Simulation summary

MgAl2Se4 (R-3m)
functional: r2SCAN+rVV10
density ρ: 3.91 g/cm3
atomization energy per atom: 4.00 eV per atom

YTiSi (No. 129)
functional: DFT-PBEsol
density ρ: 4.57 g/cm3
E_compound − E_competing phases: 3 meV/atom
N(E_F): 1.07 per eV per atom